Simulation summary

| Formula | Symmetry | Functional | Volume of the unit cell [Å³] | Number of formula units Z |
|---|---|---|---|---|
| Sm2BiO2 | I4/mmm | r2SCAN+rVV10 | 211.6 | 2 |